| compound | symmetry | case | method | result | expt. |
|---|---|---|---|---|---|
| ScNi2Si | Cmcm | - | DFT (r2SCAN) | calculated energy band gap 0.00 eV | - |
| dirubidium peroxide | Immm, #71 | - | DFT (r2SCAN) | net magnetization 0.00 Bohr magnetons per atom | - |
| sodium tellurate(IV) | P2_1/c, #14 | - | rev-vdW-DF2 | net magnetization 0.00 Bohr magnetons per atom | - |
| c-boron monoarsenide | - | P = 6 GPa | GW (G₀W₀@PBE) | calculated energy band gap 1.74 eV | BAs (F-43m) at ambient pressure: band gap = 1.8 eV (approximate value) |
| Ba3PbS | Pnma, #62 | - | DFT (PBE) | calculated Eg^dir 0.39 eV | - |
| CdZnS2 | P-4m2, #115 | - | HSE06@PBE | calculated lowest direct bandgap 2.423 eV | - |
| Ta2VW6As | P4/nmm, #129 | non-spin-polarized | DFT (r2SCAN) | mass density 16.30 g/cm³; cohesive energy 7.28 eV atom⁻¹; N(EF) 0.394 per eV per atom | - |
| RbBiS2 | R-3m, #166 | - | DD-r2SCANH with spin-orbit coupling | smallest vertical gap relative to the band gap Eg, both from DD-r2SCANH 0.37 eV | - |
| SbSiTe3 | R-3, #148 | - | r2SCAN+rVV10 | net magnetization 0.00 Bohr magnetons per atom | - |
| BAl2As3 | Imm2, #44 | - | DFT (PBEsol) | frequency of the lowest Γ-point optical mode (negative values denote imaginary frequencies) 88.78 cm^-1; mean κ_lat (T = 300 K) 53.04 W/m·K; average lattice thermal conductivity of the isotopically pure crystal at 300 K 53.19 W/m·K | - |
| yttrium sesquioxide | R-3c, #167 | in the unit cell of In2O3 | DFT (PBE) | calculated energy band gap 4.81 eV | unstrained Y2O3 (Ia-3): band gap = 5.6 eV (approximate value) |
| HfRu3C | Pm-3m, #221 | - | DFT (r2SCAN) | ρph(300 K) along the best-conducting direction (r2SCAN) 12.38 μΩ-cm; resistivity ratio of the least conductive to the most conductive direction at the r2SCAN level 1; phonon contribution to the resistivity at 77 K (Ziman formula, r2SCAN meta-GGA) 1.39 μΩ-cm; phonon-limited temperature coefficient of resistivity α (r2SCAN, 300 K) 0.38 % per K; electron transport lifetime τtr at 300 K (Drude model, r2SCAN) 24.4 fs; r2SCAN plasma frequency 4.02 eV | - |